- Ni6IrZn in P4/mmm: DFT-r2SCAN logarithmic derivative of the magnetic moment with respect to volume 1.47, bulk modulus (K) 212 GPa
- RhPdP in P4/nmm: DFT-r2SCAN calculated bandgap energy 0.00 eV
- Ba2BiRuO6 in P6_3/mmc, #194, 99Ru Mössbauer spectrum: DFT-r2SCAN δIS (Ru, rel. to Ru metal) 0.06 mm/s, electric quadrupole interaction parameter eQV_zz for ruthenium 0.07 mm/s, Vzz(Ru) 0.90 ×10²¹ V/m², EFG asymmetry (Ru) 0.10
- Ba3HfIr2O9 in P6_3/mmc, #194: DFT-r2SCAN calculated bandgap energy 0.00 eV
- V4GeAsN2 in P-6m2, #187: DFT-r2SCAN magnitude of CQ(As) 89.1 MHz, highest-frequency As NQR line 44.6 MHz, Vzz(N) 0.03 ×10²¹ V/m²
- Li2Cu2PuSe4 in C2/m, #12: DFT-r2SCAN formation enthalpy -1.07 eV atom⁻¹
- chromium antimony triselenide in P2_1/m, #11, T/K = 600: r2SCAN+rVV10 frequency ω at which the normalized cumulative κL reaches 50% 34 1/cm, frequency ω at which the normalized cumulative κL reaches 90% 92 1/cm
- Na2ZnGe2S6 in Cc, #9: DFT-r2SCAN calculated minimum vertical gap between the valence and conduction bands 2.80 eV [expt.: band gap = 3.25 eV]
- MgCdSe2 in R3m, #160: r2SCAN and r2SCAN+rVV10 (remark: signs depend on the cell's orientation) ionic contribution to the Pockels coefficient r22 -0.35 pm/V, ionic contribution to the Pockels coefficient r33 -0.13 pm/V, ionic contribution to the Pockels coefficient r13 -0.40 pm/V, ionic contribution to the Pockels coefficient r51 -0.31 pm/V
- WMoAl2 in Pmmm, #47: optPBE-vdW DOS near EF (about ±0.2 eV) 0.661 states/eV per atom
- a-BeO/GaN insulator-semiconductor interface: dielectric-dependent PBE0 (remark: a learned potential made the glass) calculated insulator band gap 8.34 eV
- Sc2Se3 in Immm, at 300 K: DFT-r2SCAN frequency ω at which the normalized cumulative κL reaches 50% 52 1/cm, frequency ω at which the normalized cumulative κL reaches 90% 150 1/cm
- Na2BaTiO4 in I-42m, #121: DFT-r2SCAN mean vibrational wavenumber of the Na sublattice 225 1/cm, mean vibrational wavenumber of the Ba sublattice 90 1/cm, mean vibrational wavenumber of the Ti sublattice 376 1/cm, mean vibrational wavenumber of the O sublattice 378 1/cm
- RaYF5 in C2/c, #15: r2SCAN shifted to the HSE06 gap index of refraction at 589 nm along a principal axis tilted 31° from a 1.55, refractive index at 589 nm at 33° to the c axis 1.56, refractive index at 589 nm for light polarized along b 1.57
- lead sesquioxide in Cmcm, #63: r2SCAN+rVV10 and r2SCAN electron Fröhlich coupling constant 1.53, polaron binding energy for electrons 68 meV, electron polaron effective mass 0.67 mₑ, hole polaron coupling constant (Froehlich alpha) 2.58, binding energy of the hole polaron 117 meV, h⁺ polaron eff. mass 2.4 mₑ
- CrAsS4 in C2/m, #12: r2SCAN+rVV10 mh* along b 0.88 mₑ, mh* (17° from c) 1.5 mₑ, hole effective mass at 17° from the normal to the bc plane 3.1 mₑ